Simulation summary

Formula & Space group & Theory & Result \\
\hline
rhombohedral Ag2 Ba1 In2 La2 & No. 166 & r2SCAN & average partial charge on barium by Bader partitioning 1.26 e; average partial charge on lanthanum by Bader partitioning 1.12 e; average partial charge on silver by Bader partitioning -0.85 e; average partial charge on indium by Bader partitioning -0.90 e \\
LaRuZn & P21/c & r2SCAN & average partial charge on lanthanum by Bader partitioning 1.27 e; average partial charge on ruthenium by Bader partitioning -1.07 e; average partial charge on zinc by Bader partitioning -0.20 e \\
BaBiNbO6 & P-31c & r2SCAN & average partial charge on barium by Bader partitioning 1.71 e; average partial charge on bismuth by Bader partitioning 2.61 e; average partial charge on niobium by Bader partitioning 2.86 e; average partial charge on oxygen by Bader partitioning -1.20 e \\
orthorhombic Al2 Y2 Zn1 & No. 71 & r2SCAN & average partial charge on yttrium by Bader partitioning 1.44 e; average partial charge on zinc by Bader partitioning -1.57 e; average partial charge on aluminum by Bader partitioning -0.65 e \\
monoclinic Br2 Mn4 O7 Si1 Te1 & No. 11 & r²SCAN+U+rVV10 & average partial charge on manganese by Bader partitioning 1.53 e; average partial charge on silicon by Bader partitioning 3.30 e; average partial charge on oxygen by Bader partitioning -1.47 e; average partial charge on tellurium by Bader partitioning 2.29 e; average partial charge on bromine by Bader partitioning -0.69 e \\
La3Al2Si4 & C2/m & r2SCAN & average partial charge on lanthanum by Bader partitioning 1.35 e; average partial charge on aluminum by Bader partitioning 1.08 e; average partial charge on silicon by Bader partitioning -1.55 e \\
MgVPt2 & P4/mmm & r2SCAN & average partial charge on magnesium by Bader partitioning 1.60 e; average partial charge on vanadium by Bader partitioning 1.23 e; average partial charge on platinum by Bader partitioning -1.41 e \\
hexagonal Ga3 La3 Ni1 Sn2 & No. 189 & r2SCAN & average partial charge on lanthanum by Bader partitioning 1.36 e; average partial charge on nickel by Bader partitioning -0.69 e; average partial charge on gallium by Bader partitioning -0.35 e; average partial charge on tin by Bader partitioning -1.16 e \\
orthorhombic Ge5 La12 Mg1 & No. 71 & r2SCAN & average partial charge on lanthanum by Bader partitioning 0.79 e; average partial charge on magnesium by Bader partitioning -1.26 e; average partial charge on germanium by Bader partitioning -1.65 e \\
triclinic Cl6 Hg2 Mg1 & No. 2 & r²SCAN+rVV10 & average partial charge on magnesium by Bader partitioning 1.74 e; average partial charge on mercury by Bader partitioning 0.94 e; average partial charge on chlorine by Bader partitioning -0.60 e \\
orthorhombic Cl1 N1 Si1 & No. 29 & r²SCAN+rVV10 & average partial charge on silicon by Bader partitioning 3.17 e; average partial charge on nitrogen by Bader partitioning -2.39 e; average partial charge on chlorine by Bader partitioning -0.78 e \\
orthorhombic Ca1 Cr1 Ni1 O9 P2 & No. 62 & r²SCAN+U & average partial charge on calcium by Bader partitioning 1.68 e; average partial charge on nickel by Bader partitioning 1.42 e; average partial charge on chromium by Bader partitioning 2.11 e; average partial charge on phosphorus by Bader partitioning 3.89 e; average partial charge on oxygen by Bader partitioning -1.44 e \\
triclinic C1 Fe1 Li2 O7 P1 & No. 2 & r²SCAN+U & average partial charge on lithium by Bader partitioning 0.92 e; average partial charge on iron by Bader partitioning 1.99 e; average partial charge on carbon by Bader partitioning 2.37 e; average partial charge on phosphorus by Bader partitioning 3.89 e; average partial charge on oxygen by Bader partitioning -1.44 e \\
tetragonal Cl6 Nb1 Rb2 & No. 139 & r²SCAN+rVV10 & average partial charge on rubidium by Bader partitioning 0.88 e; average partial charge on niobium by Bader partitioning 2.20 e; average partial charge on chlorine by Bader partitioning -0.66 e \\
orthorhombic Au1 Ba1 Mg2 & No. 63 & r2SCAN & average partial charge on barium by Bader partitioning 1.09 e; average partial charge on magnesium by Bader partitioning 0.95 e; average partial charge on gold by Bader partitioning -2.99 e \\
cubic In1 S1 Sc3 & No. 221 & r2SCAN & average partial charge on scandium by Bader partitioning 1.39 e; average partial charge on indium by Bader partitioning -1.96 e; average partial charge on sulfur by Bader partitioning -2.20 e \\
monoclinic C$_9$H$_{10}$BrNO & No. 9 & r²SCAN+rVV10 & average partial charge on carbon by Bader partitioning 0.16 e; average partial charge on hydrogen by Bader partitioning 0.11 e; average partial charge on oxygen by Bader partitioning -1.20 e; average partial charge on nitrogen by Bader partitioning -1.28 e; average partial charge on bromine by Bader partitioning -0.08 e \\
orthorhombic Pd3 Ru3 Ta2 & No. 47 & r2SCAN & average partial charge on tantalum by Bader partitioning 1.49 e; average partial charge on ruthenium by Bader partitioning -0.42 e; average partial charge on palladium by Bader partitioning -0.58 e \\
trigonal Co1 F6 Na1 Rh1 & No. 149 & r²SCAN+U & average partial charge on sodium by Bader partitioning 0.92 e; average partial charge on cobalt by Bader partitioning 1.55 e; average partial charge on rhodium by Bader partitioning 1.66 e; average partial charge on fluorine by Bader partitioning -0.69 e \\
Li4BiNiO6 & C2 & r²SCAN+U & average partial charge on lithium by Bader partitioning 0.90 e; average partial charge on bismuth by Bader partitioning 2.54 e; average partial charge on nickel by Bader partitioning 1.42 e; average partial charge on oxygen by Bader partitioning -1.26 e \\
tetragonal Cr1 Pt6 Zr1 & No. 123 & r2SCAN & average partial charge on zirconium by Bader partitioning 1.95 e; average partial charge on chromium by Bader partitioning 1.15 e; average partial charge on platinum by Bader partitioning -0.52 e \\
monoclinic Nb1 Se2 Te1 & No. 10 & r²SCAN+rVV10 & average partial charge on niobium by Bader partitioning 1.56 e; average partial charge on tellurium by Bader partitioning 0.02 e; average partial charge on selenium by Bader partitioning -0.79 e \\
O3-potassium chromite & - & r²SCAN+U & average partial charge on potassium by Bader partitioning 0.81 e; average partial charge on chromium by Bader partitioning 1.82 e; average partial charge on oxygen by Bader partitioning -1.32 e \\
rhombohedral Ba2 Bi1 Br1 & No. 166 & r²SCAN+rVV10 & average partial charge on barium by Bader partitioning 1.34 e; average partial charge on bismuth by Bader partitioning -1.80 e; average partial charge on bromine by Bader partitioning -0.88 e \\